Calculated properties

Calculations on Sr$_4$SbCl$_5$ [Immm] with BLYP yield an effective mass of electrons of 0.38 mₑ.
Calculations on C$_3$H$_5$KN$_2$O$_5$ [Pnnm] with r2SCAN+rVV10 yield an effective mass of electrons of 7.10 mₑ.
Calculations on Cs$_2$MgI$_4$ (cesium magnesium iodide) [I4/mmm] with TASK yield an effective mass of electrons of 0.57 mₑ.
With r2SCAN+rVV10, we obtain for C$_{12}$H$_{21}$ClN$_2$O [P-1] an effective mass of electrons of 14.00 mₑ.
With DFT-r2SCAN, we obtain for KErMo2O8 [Pbcn] an effective mass of electrons of 4.30 mₑ.
With DFT-r2SCAN, we obtain for Tl$_2$F$_3$ (thallium fluoride) [C2/m] an effective mass of electrons of 0.76 mₑ.
Calculations on C$_{10}$H$_{10}$Cl$_2$CdN$_6$O$_2$ [P-1] (biaxially strained by +2.4% in the (001) plane, cell otherwise fixed) with rVV10 (remark: doubtful) yield an effective mass of electrons of 4.35 mₑ.
With r2SCAN+U, we obtain for KCaCrF$_6$ (potassium calcium chromium fluoride) [P-31c] an effective mass of electrons of 43.00 mₑ.
With r2SCAN+rVV10, we obtain for Zn$_2$(O$_2$)F$_4$ [C2/m] an effective mass of electrons of 7.30 mₑ.
With r2SCAN+rVV10, we obtain for Na2TlYCl6 [R-3] an effective mass of electrons of 1.50 mₑ.
With DFT-HSE06, we obtain for Rb$_2$CaMgSb$_2$ (rubidium calcium magnesium antimonide) [P-4m2] (-1% [001] uniaxial strain) an effective mass of electrons of 0.17 mₑ.
With r2SCAN+rVV10, we obtain for K$_2$HgGeTe$_4$ [I-42m] an effective mass of electrons of 0.28 mₑ.